{"formula": "TaNbTe4", "sg": "P2/m", "xc": "r2SCAN+rVV10", "highest plasma frequency of any direction [eV]": 4.17, "mean plasma frequency within the layers [eV]": 4.06}